{"compound": "Mn2GeO4 (manganese orthogermanate)", "space_group": "No. 55", "method": "r2SCAN+U", "computed bandgap [eV]": 1.50}
{"compound": "Br6CrNaRb2", "space_group": "No. 225", "method": "HSE06", "computed bandgap [eV]": 2.73}